With r2SCAN, we obtain for Ir2Zr (#62) a unit cell volume (12 atoms) of 195.2 Å³.

Calculations on Au2MgLi (#65) with r2SCAN yield a unit cell volume (Z = 2) of 129.1 Å³.

Calculations on Pb5SnS6 (P4/mmm) with r2SCAN yield a unit cell volume of 316.0 Å³, a number of formula units Z of 1 and a volume per atom of 26.34 Å³.

With r2SCAN+U, we obtain for MgCrV(PO4)2(OH)2 (P-1) a unit cell volume of 175.1 Å³ and a number of formula units Z of 1.

With r2SCAN, we obtain for C15 Ir2Sc a unit cell volume of 398.4 Å³ and a number of formula units Z of 8.

Calculations on AlGaSb2 (#156) with PET-MAD-S 1.6 (machine-learned potential) yield a unit cell volume of 350.6 Å³ and a number of atoms in the cell of 12.

With GFN1-xTB (tight binding), we obtain for Ga3BP4 (Pmm2) a unit cell volume of 157.7 Å³ and a number of atoms in the cell of 8.

Calculations on Sn13Co2 (#2) with r2SCAN yield a unit cell volume (15 atoms) of 388.1 Å³.